Simulation summary

SCAN+rVV10 gives Rh2InSn (I4/mmm) a unit cell volume of 131.0 Å³ and a number of atoms in the cell of 8.
r2SCAN predicts that Ti3IrO (I4/mcm) has a volume of the unit cell (Z = 4) of 268.8 Å³.
r2SCAN predicts that Yb5Pt2 (C2/c) has a unit cell volume (Z = 4) of 747.9 Å³ and a volume per atom of 26.71 Å³.
r2SCAN predicts that CoRhGe2 (Pmn21) has a conventional cell volume of 113.4 Å³ and a number of formula units Z of 2.
r²SCAN+rVV10 gives SnS2 (P4_2/nmc) a unit-cell volume (6 atoms) of 154.8 Å³.
r2SCAN predicts that LiTcNF5 (P-1) has a volume of the unit cell of 224.0 Å³ and a number of atoms in the cell of 16.
PET-MAD-S 1.6+D3(BJ) (machine-learned potential) gives Sb4SeS3Te2 (Pm) a unit cell volume of 278.9 Å³ and a number of atoms in the cell of 10.
PET-MAD-S 1.6 (machine-learned potential) predicts that PbSiC2 (P3m1) has a unit cell volume of 113.5 Å³ and a number of atoms in the cell of 8.
r2SCAN gives ScInGaN3 (P3m1) a cell volume of 67.14 Å³, a number of atoms in the cell of 6 and a volume per atom of 11.19 Å³.
r²SCAN+D3(BJ) predicts that Sc2S2Se (R3m) has a cell volume V (hexagonal axes) of 329.4 Å³ and a number of atoms in the cell of 15.
PBEsol predicts that Al3SiCP2N (Cm) has a cell volume V (32 atoms) of 469.8 Å³.
PBEsol predicts that Mg3PAs (Cmme) has a unit cell volume (20 atoms) of 456.4 Å³ and a volume per atom of 22.82 Å³.
PBEsol gives InGa2PBi2 (P3m1) a conventional cell volume (6 atoms) of 176.8 Å³.
PBEsol gives YCuAl4Ge2 (R-3m) a unit cell volume (hexagonal axes, 24 atoms) of 443.8 Å³ and a volume per atom of 18.49 Å³.
MEAM (force field) predicts that MoPt2 (Immm) has a cell volume of 89.28 Å³ and a number of atoms in the cell of 6.
PBEsol predicts that SrTiSb2 (R-3m) has a unit-cell volume (hexagonal axes, Z = 3) of 325.6 Å³ and a volume per atom of 27.13 Å³.